DFT results

hexagonal HfMo2Se2Te4 in P-6m2, hexagonal; PBEsol+DMFT; Sommerfeld constant: 4.230 mJ/(mol K²)
orthorhombic Cd2LaRh intermetallic in Cmcm, orthorhombic, [010] axis strained uniaxially by +1%; PBEsol+DMFT; Sommerfeld constant: 5.808 mJ/(mol K²)
tetragonal Ca2NiAu3Ga4 intermetallic in P-4m2, tetragonal, +1.2% (100) biaxial strain; PBEsol+DMFT; Sommerfeld constant: 11.94 mJ/(mol K²)
rhombohedral Ir4Co intermetallic in R-3m, rhombohedral; PBEsol+DMFT; Sommerfeld constant: 23.420 mJ/(mol K²)
tetragonal Ni4AgSn2Sb (nickel silver tin antimonide) in I4/mmm, tetragonal; PBEsol+DMFT; Sommerfeld constant: 13.832 mJ/(mol K²)
trigonal Ta3CrAl2C2 (tantalum chromium aluminum carbide) in P3m1, trigonal, +3% (0001) biaxial strain; PBEsol+DMFT; Sommerfeld constant: 9.920 mJ/(mol K²)
C54 TiSi2(110) surface in Fddd, orthorhombic, 4.1 Å thick; PBEsol+DMFT; Sommerfeld constant: 2.436 mJ/(mol K²)
IrCoGe2Si2 in R-3m; PBEsol+DMFT; Sommerfeld constant: 5.202 mJ/(mol K²)
trigonal Co3CuInSn intermetallic in P3m1, trigonal; PBEsol+DMFT; Sommerfeld constant: 12.012 mJ/(mol K²)
hcp Ni, applied [0001]–[1-100] shear of +1.5%; PBEsol+DMFT; Sommerfeld constant: 28.16 mJ/(mol K²) [expt.: unstrained Ni (Fm-3m): Sommerfeld coefficient 7.1 mJ/(mol K²) (critically evaluated literature value)]
orthorhombic TiAu4Zn3 intermetallic in Cmmm, orthorhombic; PBEsol+DMFT; Sommerfeld constant: 11.168 mJ/(mol K²)
YLuCu4O8 in I-4; PBEsol+DMFT; Sommerfeld constant: 39.34 mJ/(mol K²)
Ta2Cr3Ru in R-3m; PBEsol+DMFT; Sommerfeld constant: 26.838 mJ/(mol K²)
tetragonal ZrRhCuSi2 (zirconium rhodium copper silicide) in I-4m2, tetragonal, (100) slab, 3.7 Å thick; PBEsol+DMFT; Sommerfeld constant: 9.265 mJ/(mol K²)
V4C2PS in P-6m2; PBEsol+DMFT; Sommerfeld constant: 12.384 mJ/(mol K²)
trigonal HfMoVS6 (hafnium molybdenum vanadium sulfide) in P312, trigonal; PBEsol+DMFT; Sommerfeld constant: 32.373 mJ/(mol K²)
cubic RhCo3O (rhodium cobalt oxide) in Pm-3m, cubic; PBEsol+DMFT; Sommerfeld constant: 81.35 mJ/(mol K²)
monoclinic CoPd2 intermetallic in C2/m, monoclinic, (100) slab, 9.7 Å thick; PBEsol+DMFT; Sommerfeld constant: 97.56 mJ/(mol K²)
trigonal Ti3TaTl2C2 (titanium tantalum thallium carbide) in P3m1, trigonal, under 3 GPa; PBEsol+DMFT; Sommerfeld constant: 7.792 mJ/(mol K²)
monoclinic TaMo intermetallic in C2/m, monoclinic; PBEsol+DMFT; Sommerfeld constant: 3.020 mJ/(mol K²)
triclinic VTa2Nb2 intermetallic in P-1, triclinic; PBEsol+DMFT; Sommerfeld constant: 20.490 mJ/(mol K²)
orthorhombic WRu intermetallic in Pmma, orthorhombic; PBEsol+DMFT; Sommerfeld constant: 5.040 mJ/(mol K²)
orthorhombic MoAlO4 (molybdenum aluminum oxide) in Cmmm, orthorhombic; PBEsol+DMFT; Sommerfeld constant: 4.902 mJ/(mol K²)
cubic Nb6MnAl intermetallic in Pm-3, cubic; PBEsol+DMFT; Sommerfeld constant: 13.752 mJ/(mol K²)
TaCo2Al5 in I4/mmm; PBEsol+DMFT; Sommerfeld constant: 3.312 mJ/(mol K²)
Ni9AuSn2 in P4/mmm; PBEsol+DMFT; Sommerfeld constant: 71.65 mJ/(mol K²)
cubic MoMnOsZn intermetallic in F-43m, cubic; PBEsol+DMFT; Sommerfeld constant: 30.216 mJ/(mol K²)
monoclinic FePSe4 in C2/m, monoclinic; PBEsol+DMFT; Sommerfeld constant: 55.518 mJ/(mol K²)
orthorhombic MnB4 (manganese boride) in Pnnm, orthorhombic, (010) slab, 13.3 Å thick; PBEsol+DMFT; Sommerfeld constant: 8.250 mJ/(mol K²)
monoclinic RhSiS in P2_1/c, monoclinic; PBEsol+DMFT; Sommerfeld constant: 1.077 mJ/(mol K²)
rhombohedral TiV2CrC4 (titanium vanadium chromium carbide) in R3m, rhombohedral, with the lattice vectors of ZrV2CrC4; PBEsol+DMFT; Sommerfeld constant: 16.584 mJ/(mol K²)
cubic ScIrCoIn intermetallic in F-43m, cubic, (110) slab, 6.7 Å thick; PBEsol+DMFT; Sommerfeld constant: 13.788 mJ/(mol K²)